Computed values

Calculations on P-3m1 SnSe2(0001) on Fm-3m Rb2PtCl6(111) with r2SCAN+rVV10 with HSE06 band edges yield a valence band step from Rb2PtCl6 to SnSe2 of 0.99 eV and a conduction band step from Rb2PtCl6 to SnSe2 of -0.75 eV.